Formula, Symmetry, System, Functional, Remark, Result
Cl8CsH2Mo, P-1, -, r2SCAN+U+rVV10, -, average Bader volume of Cs 36.0 Å3; average Bader volume of Mo 11.3 Å3; average Bader volume of H 3.6 Å3; average Bader volume of Cl 30.0 Å3
"a-HfO2 covered by crystalline ZrC, with 2 O/nm² at the interface", -, -, r2SCAN with HSE06 band edges, a learned potential made the glass; doubtful, p-type Schottky barrier height 4.492 eV
KMnPaSe4, P2_1/m, -, r2SCAN+rVV10, -, V/N 27.6 Å3/atom
Br2FSm, R3m, -, HSE06, 4f levels left out, calculated bandgap energy 4.82 eV
film of P6_3/mmc Ti3Al (10-10) on P6_3mc BeO (11-20), -, -, r2SCAN+rVV10, -, minimum interfacial distance 2.12 Å; interface dipole potential step ΔV 0.223 eV
CoFrO4P, Pna2_1, -, r2SCAN+U, -, largest on-site spin moment (sphere-integrated) 2.51 Bohr magnetons; average spin splitting in the highest 1 eV of occupied states 0.016 eV; average spin splitting within 1 eV above the conduction band minimum 0.005 eV
P21/m Ta2Se3(10-1) on P21/m TiS3(001), -, -, r2SCAN+rVV10, -, minimum interfacial distance 3.13 Å; interface dipole potential step ΔV -0.41 eV
PtRhSn2, Pmc2_1, -, r2SCAN, -, V/N 19.2 Å3/atom
TiNbCP, P63mc, -, r2SCAN, -, modulus of the niobium nuclear quadrupole coupling e²Qq/h 16.3 MHz; Nb NQR frequency ν_NQR (highest line) 2.72 MHz; C-site Vzz 0.32 ×10²¹ V/m²; asymmetry parameter η of the C EFG tensor 0.00; P-site Vzz -2.05 ×10²¹ V/m²; asymmetry parameter η of the P EFG tensor 0.00
PdPt3Se8, R-3m, p-type conduction, HSE06+SOC, -, "Seebeck coefficient (1e+18 cm⁻³ doping, 900 K) -58 uV/K; Seebeck coefficient (1e+19 cm⁻³ doping, 900 K) -48 uV/K; Seebeck coefficient (1e+20 cm⁻³ doping, 900 K) 55 uV/K; Seebeck coefficient (1e+21 cm⁻³ doping, 900 K) 92 uV/K"
Co4Pt5, I4/mmm, Zn in dilute solid solution, r2SCAN, it replaces Co, E_sol at the solubility limit 0.35 eV; volume difference relative to the pure host 2.6 Å³ per solute atom
HgPtTi, P4/nmm, -, r2SCAN+SOC, -, DOS near EF (about ±0.2 eV) 0.793 states/eV per atom
Br2PdSe6, P-1, -, r2SCAN+rVV10 and r2SCAN, -, electron Fröhlich parameter αe 1.41; binding energy of the electron polaron 16 meV; valence-band Fröhlich constant 1.03; polaronic binding energy of a hole 13 meV; m* (hole polaron) 1.5 m_0
H2S2SeTh2, -, "point defect Bi_Se in a sheet, 1 out of 4", HSE12, -, net magnetic moment of the simulation cell (spin only) 1 Bohr magnetons; highest spin moment of any atom 0.405 Bohr magnetons
orthorhombic MnO3Pr, -, -, r2SCAN+U, -, ρ 6.63 g cm⁻³
CaO5Ti2, Pbam, -, r2SCAN, -, most intense Raman peak 637 1/cm; strongest Raman peak area as % of total spectral area 25; Raman efficiency (strongest line) 360 ×10⁻⁹ per cm per sr; Raman scattering efficiency dS/dΩ summed over all modes 1400 ×10⁻⁹ per cm per sr; directionally averaged high-frequency permittivity 4.86